First-principles data

Formula, Symmetry, Functional, Result
WPt, "Pmma, #51", PBEsol with spin–orbit coupling, Drude plasma frequency in the a direction 4.8 eV; plasma energy ħω_p in the b direction 6.1 eV; ω_p (E ∥ c) 2.9 eV
BaRhCuZn, R3m, r2SCAN meta-GGA, Drude plasma frequency in the a direction 5.0 eV; ω_p (E ∥ c) 2.8 eV
InSb2Te4, "R-3m, #166", r2SCAN meta-GGA, free-carrier plasma frequency 2.5 eV; ⟨v_F²⟩^(1/2) 0.44 ×10⁶ m/s; N_↑(E_F) + N_↓(E_F) 0.42 per eV per atom; electron-phonon coupling parameter λ_ep 1.33; transport EPC parameter 1.38; phonon energy at which the cumulative transport electron-phonon coupling reaches half its total 6.4 meV
La8As3SeS4, R-3m, r2SCAN meta-GGA, free-carrier plasma frequency 3.8 eV; ⟨v_F²⟩^(1/2) 0.59 ×10⁶ m/s; N_↑(E_F) + N_↓(E_F) 0.44 per eV per atom; electron-phonon coupling parameter λ_ep 0.30; transport EPC parameter 0.35; phonon energy at which the cumulative transport electron-phonon coupling reaches half its total 14 meV